- PmAg5Zn [P42/mmc]: r2SCAN mass per unit volume 9.32 g/cm3, Fermi-level density of states 0.442 per eV per atom
- Cl6 Na2 Rb1 Tb1 [R3, no. 146]: PBEsol mass per unit volume 2.94 g/cm3
- C2 N3 Tl1 [Imm2, no. 44]: r2SCAN+rVV10 mass per unit volume 4.34 g/cm3, energy relative to the most stable decomposition products 291 meV atom⁻¹, cohesive energy of the solid 5.09 eV per atom
- Zr2ReOs [Fm-3m]: r2SCAN mass per unit volume 13.15 g/cm3, cohesive energy of the solid 7.20 eV per atom, Fermi-level density of states 0.75 per eV per atom
- Hg2 O4 U1 [C2/m, no. 12]: r2SCAN+rVV10 mass per unit volume 11.03 g/cm3, energy relative to the most stable decomposition products 7 meV atom⁻¹, cohesive energy of the solid 4.69 eV per atom
- As2 Mn6 Na5 Sb4 [I4/mmm, no. 139]: PBE mass per unit volume 4.69 g/cm3, energy relative to the most stable decomposition products 31 meV atom⁻¹, cohesive energy of the solid 2.91 eV per atom, Fermi-level density of states 0.15 per eV per atom
- F1 O2 V1 [Cc, no. 9]: r2SCAN+rVV10 mass per unit volume 3.66 g/cm3, cohesive energy of the solid 5.55 eV per atom
- FeTiTaO6 [P-421m]: PBE mass per unit volume 6.34 g/cm3, cohesive energy of the solid 6.56 eV per atom
- Au4 F1 Li5 O8 [C2/m, no. 12]: r2SCAN mass per unit volume 8.08 g/cm3, cohesive energy of the solid 3.69 eV per atom
- Ho9 O28 Ta1 Ti6 [P1, no. 1]: r2SCAN mass per unit volume 7.54 g/cm3, energy relative to the most stable decomposition products 28 meV atom⁻¹
- LiSr2MnH6 [R-3m]: r2SCAN+rVV10 mass per unit volume 3.89 g/cm3, energy relative to the most stable decomposition products 27 meV atom⁻¹, cohesive energy of the solid 2.81 eV per atom
- Ga1 La2 Sn2 [Pmc21, no. 26]: r2SCAN mass per unit volume 6.63 g/cm3, energy relative to the most stable decomposition products 69 meV atom⁻¹, cohesive energy of the solid 4.22 eV per atom, Fermi-level density of states 0.68 per eV per atom